At the DFT-r2SCAN level, Ba3Mg [No. 63] shows an electric field gradient V_zz at Mg of 0.30 ×10²¹ V/m², a Mg quadrupolar asymmetry parameter η_Q of 0.69, a Mg quadrupolar coupling magnitude of 1.42 MHz and a highest zero-field quadrupole resonance frequency of the Mg nuclei of 0.396 MHz. According to r2SCAN+U, CoCrO3 [No. 148] has an electric field gradient V_zz at Co of -0.22 ×10²¹ V/m², a Co quadrupolar asymmetry parameter η_Q of 0.00, a Co quadrupolar coupling magnitude of 2.19 MHz, a highest zero-field quadrupole resonance frequency of the Co nuclei of 0.470 MHz, an electric field gradient V_zz at Cr of -0.51 ×10²¹ V/m² and a Cr quadrupolar asymmetry parameter η_Q of 0.00. According to DFT-r2SCAN, YAuSi [No. 187] has an electric field gradient V_zz at Y of -0.43 ×10²¹ V/m², an Y quadrupolar asymmetry parameter η_Q of 0.00 and a Si quadrupolar asymmetry parameter η_Q of 0.00. According to DFT-r2SCAN, FePt3 [No. 139] has an electric field gradient V_zz at Fe of -1.64 ×10²¹ V/m² and a Fe quadrupolar asymmetry parameter η_Q of 0.00. At the r2SCAN+rVV10 level, C16H13BrN2O3 [Cc] shows an electric field gradient V_zz at Br of 73.1 ×10²¹ V/m², a Br quadrupolar asymmetry parameter η_Q of 0.07, a Br quadrupolar coupling magnitude of 545 MHz and a highest zero-field quadrupole resonance frequency of the Br nuclei of 273 MHz. At the r2SCAN+rVV10 level, MgSnAsP [Cc] shows an electric field gradient V_zz at As of -21.5 ×10²¹ V/m², an As quadrupolar asymmetry parameter η_Q of 0.65, an As quadrupolar coupling magnitude of 162 MHz, a highest zero-field quadrupole resonance frequency of the As nuclei of 86.4 MHz, an electric field gradient V_zz at P of -8.38 ×10²¹ V/m² and a P quadrupolar asymmetry parameter η_Q of 0.78. According to DFT-r2SCAN, Y6CAs2 [P21/c] has an electric field gradient V_zz at C of 0.53 ×10²¹ V/m², a C quadrupolar asymmetry parameter η_Q of 0.76, an electric field gradient V_zz at As of -5.89 ×10²¹ V/m², an As quadrupolar asymmetry parameter η_Q of 0.50, an As quadrupolar coupling magnitude of 44.3 MHz and a highest zero-field quadrupole resonance frequency of the As nuclei of 23.0 MHz. According to r2SCAN+rVV10, Sn2TeSe [No. 160] has an electric field gradient V_zz at Te of 4.44 ×10²¹ V/m², a Te quadrupolar asymmetry parameter η_Q of 0.00, an electric field gradient V_zz at Se of -6.27 ×10²¹ V/m² and a Se quadrupolar asymmetry parameter η_Q of 0.00.